| Compound | Symmetry | Functional | Remark | Result |
|---|---|---|---|---|
| Ti2Nb7WTe4Se12 | P-6m2 | r²SCAN | - | unit-cell volume (Z = 1) 567.8 Å³; volume per atom 21.84 Å³ |
| CrPd3 | R-3m | PET-OMat-S (machine-learned potential) | not the ground state | unit-cell volume (hexagonal axes, Z = 3) 174.9 Å³ |
| CuInI4 | I-4 | GGA-PBE | - | unit-cell volume (Z = 2) 536.2 Å³; volume per atom 44.68 Å³ |
| Os3Sn7 | Im-3m | r²SCAN | - | unit-cell volume 838.4 Å³; number of formula units Z 4 |
| KAg3Te2 | C2/m | GGA-PBEsol | - | unit-cell volume 637.7 Å³; number of formula units Z 4 |
| MgYPdAg | F-43m | GGA-PBEsol | - | unit-cell volume (Z = 4) 311.2 Å³ |
| Sr8AuN4 | R-3m | r²SCAN | - | unit-cell volume (hexagonal axes) 1116 Å³; number of atoms in the cell 39 |
| K2Si3Cl14 | Pm | r²SCAN+rVV10 | - | unit-cell volume (Z = 1) 580.5 Å³ |
| Lu5ZrMnCo9Si2 | P3m1 | r²SCAN | - | unit-cell volume (Z = 1) 263.5 Å³; volume per atom 14.64 Å³ |
| Na2LiCu3Ge6 | R32 | GGA-PBEsol | - | unit-cell volume (hexagonal axes, 36 atoms) 756.4 Å³ |
| spinel mercury chromium sulfide | - | vdW-DF2 | - | unit-cell volume 1198 Å³; number of formula units Z 8; volume per atom 21.40 Å³ |
| Tl2Ag2ThTe4 | C2/m | r²SCAN+rVV10 | - | unit-cell volume 1122 Å³; number of atoms in the cell 36; volume per atom 31.16 Å³ |
| Ca2Cu2PAs | P-6m2 | r²SCAN | - | unit-cell volume 114.9 Å³; number of atoms in the cell 6; volume per atom 19.15 Å³ |
| BaAgBi | P63/mmc | WC | - | unit-cell volume (6 atoms) 192.7 Å³; volume per atom 32.11 Å³ |
| CaAg2In | Fm-3m | r²SCAN | - | unit-cell volume 343.5 Å³; number of formula units Z 4 |
| InGa3Tl4Se8 | P3m1 | MACE-MPA-0+D3(BJ) (machine-learned potential) | - | unit-cell volume (16 atoms) 450.5 Å³ |
| WOs4 | P2_1/m | r²SCAN | - | unit-cell volume 143.8 Å³; number of atoms in the cell 10 |
| NaCaAsO4 | I-4 | PET-OMat-S+D3(BJ) (machine-learned potential) | - | unit-cell volume (Z = 2) 245.9 Å³; volume per atom 17.57 Å³ |
| NaFe4V3O12 | P-1 | PBE+U | - | unit-cell volume 210.6 Å³; number of formula units Z 1 |
| TaNb3S8 | P3m1 | GFN1-xTB (tight binding) | - | unit-cell volume 190.3 Å³; number of formula units Z 1; volume per atom 15.86 Å³ |
| Ti2TaNbN4 | P2/m | r²SCAN+rVV10 | - | unit-cell volume 81.17 Å³; number of atoms in the cell 8 |
| GeNbS2 | P63/mmc | r²SCAN | - | unit-cell volume 156.6 Å³; number of formula units Z 2 |
| YCu2ScTe4 | P2/m | r²SCAN+rVV10 | - | unit-cell volume 215.0 Å³; number of formula units Z 1 |
| La2SiGe | Pmn21 | SevenNet-l3i5 (machine-learned potential) | - | unit-cell volume 212.2 Å³; number of atoms in the cell 8 |